DFT results

r²SCAN+rVV10 gives BaSrMgSb2 in Cmc2_1 (temp. 300 K) a size of cubic forces relative to harmonic forces in per cent for classical thermal motion of 19, a Γ_4ph as a percentage of Γ_total for heat-carrying phonons of 9 and a coherence contribution to lattice thermal conductivity in percent of 4.
r2SCAN gives beta-Ca2SiO4 (temp. 600 K) a size of cubic forces relative to harmonic forces in per cent for classical thermal motion of 21, a Γ_4ph as a percentage of Γ_total for heat-carrying phonons of 21 and a coherence contribution to lattice thermal conductivity in percent of 46.
r²SCAN+rVV10 gives ZrSeS2 in P21/m (at 600 K) a size of cubic forces relative to harmonic forces in per cent for classical thermal motion of 23, a Γ_4ph as a percentage of Γ_total for heat-carrying phonons of 14 and a coherence contribution to lattice thermal conductivity in percent of 3.
r2SCAN predicts that RbBaPO4 in Pnma (temp. 300 K) has a size of cubic forces relative to harmonic forces in per cent for classical thermal motion of 14.
r²SCAN+rVV10 gives Sr(H2PO2)2 in C2/c (at 300 K) a size of cubic forces relative to harmonic forces in per cent for classical thermal motion of 16.
r2SCAN gives Sr4GaRuO8 in Cmmm (temp. 600 K) a size of cubic forces relative to harmonic forces in per cent for classical thermal motion of 22, a Γ_4ph as a percentage of Γ_total for heat-carrying phonons of 20 and a coherence contribution to lattice thermal conductivity in percent of 24.
r2SCAN gives double perovskite Sr2YSbO6 (temp. 600 K) a size of cubic forces relative to harmonic forces in per cent for classical thermal motion of 20, a Γ_4ph as a percentage of Γ_total for heat-carrying phonons of 16 and a coherence contribution to lattice thermal conductivity in percent of 29.
r2SCAN predicts that CuVO3F in P-1 (at 600 K) has a size of cubic forces relative to harmonic forces in per cent for classical thermal motion of 22, a Γ_4ph as a percentage of Γ_total for heat-carrying phonons of 16 and a coherence contribution to lattice thermal conductivity in percent of 26.
r2SCAN gives NaYRuH6 in F-43m (at 300 K) a size of cubic forces relative to harmonic forces in per cent for classical thermal motion of 19.
r2SCAN gives CaZrSi2O7 in C2 (temp. 600 K) a size of cubic forces relative to harmonic forces in per cent for classical thermal motion of 19, a Γ_4ph as a percentage of Γ_total for heat-carrying phonons of 30 and a coherence contribution to lattice thermal conductivity in percent of 36.
r2SCAN predicts that CeTi2O6 in C2/c (temp. 300 K) has a size of cubic forces relative to harmonic forces in per cent for classical thermal motion of 14, a Γ_4ph as a percentage of Γ_total for heat-carrying phonons of 8 and a coherence contribution to lattice thermal conductivity in percent of 22.
r²SCAN+rVV10 gives Ag2BeSnTe4 in I-42m (temp. 300 K) a size of cubic forces relative to harmonic forces in per cent for classical thermal motion of 23, a Γ_4ph as a percentage of Γ_total for heat-carrying phonons of 25 and a coherence contribution to lattice thermal conductivity in percent of 4.
r²SCAN+rVV10 gives Ag3TaSe3S in R3m (temp. 300 K) a size of cubic forces relative to harmonic forces in per cent for classical thermal motion of 20, a Γ_4ph as a percentage of Γ_total for heat-carrying phonons of 35 and a coherence contribution to lattice thermal conductivity in percent of 4.
r2SCAN gives Na2NpPuN4 in P2/m (temp. 600 K) a size of cubic forces relative to harmonic forces in per cent for classical thermal motion of 19, a Γ_4ph as a percentage of Γ_total for heat-carrying phonons of 14 and a coherence contribution to lattice thermal conductivity in percent of 13.
r2SCAN gives SrAg(SeO3)2 in C2/c (temp. 300 K) a size of cubic forces relative to harmonic forces in per cent for classical thermal motion of 17, a Γ_4ph as a percentage of Γ_total for heat-carrying phonons of 17 and a coherence contribution to lattice thermal conductivity in percent of 13.
r²SCAN+U+rVV10 gives TiBr2 in P-3m1 (at 300 K) a size of cubic forces relative to harmonic forces in per cent for classical thermal motion of 22, a Γ_4ph as a percentage of Γ_total for heat-carrying phonons of 11 and a coherence contribution to lattice thermal conductivity in percent of 1.